Q: What does DFT (PBEsol) give for monoclinic copper iron vanadium oxide (CuFeV$_2$O$_7$) in C2, monoclinic (biaxially strained by +2.4% in the (010) plane)?
A: The longest distance from Fe to its first shell of neighbours is 2.063 Å and the strain normal to the (010) plane is -3.006 %.

Task: estimate the DFT (PBEsol) result for marcasite FeS2 in Pnnm (+3% uniaxial strain along [001]).
Answer: longest distance from Fe to its first shell of neighbours 2.235 Å and mean transverse strain -0.654 %